According to r²SCAN, the Zr-Nb-Sn compound ZrNbSn [I4/mmm] has an absorption of a small sphere in water (400 to 700 nm) of 15 μm²/μm³ and an absorption of a small sphere in water (700 to 1350 nm) of 4.9 μm²/μm³.
At the r²SCAN level, the Au-In-Ga compound Au₂In₂Ga [P2₁/m] shows an absorption of a small sphere in water (400 to 700 nm) of 12 μm²/μm³ and an absorption of a small sphere in water (700 to 1350 nm) of 3.3 μm²/μm³.
According to r²SCAN, the La-Sc-In compound La₂ScIn [I4/mmm] has an absorption of a small sphere in water (400 to 700 nm) of 15 μm²/μm³ and an absorption of a small sphere in water (700 to 1350 nm) of 4.5 μm²/μm³.
According to r²SCAN, Rh₂HfGe (rhodium hafnium germanide) [I4/mmm] has an absorption of a small sphere in water (400 to 700 nm) of 8.9 μm²/μm³ and an absorption of a small sphere in water (700 to 1350 nm) of 3.3 μm²/μm³.
According to r²SCAN, the Y-Rh-Ir compound Y₂Rh₃Ir [R-3m] has an absorption of a small sphere in water (400 to 700 nm) of 12 μm²/μm³ and an absorption of a small sphere in water (700 to 1350 nm) of 2.9 μm²/μm³.
According to r²SCAN, ZrV6Sn6 [P6/mmm] has an absorption of a small sphere in water (400 to 700 nm) of 13 μm²/μm³ and an absorption of a small sphere in water (700 to 1350 nm) of 4.9 μm²/μm³.
At the r²SCAN level, the Ca-Au-Al compound CaAu₅Al₂ [Immm] shows an absorption of a small sphere in water (400 to 700 nm) of 21 μm²/μm³ and an absorption of a small sphere in water (700 to 1350 nm) of 2.8 μm²/μm³.
According to r²SCAN, the Ta-Mo compound Ta₈Mo [I4/mmm] has an absorption of a small sphere in water (400 to 700 nm) of 16 μm²/μm³ and an absorption of a small sphere in water (700 to 1350 nm) of 5.0 μm²/μm³.